Calculated properties

r2SCAN meta-GGA run on SiC (No. 143) finished: volume of the unit cell = 292.9 Å³, number of atoms in the cell = 28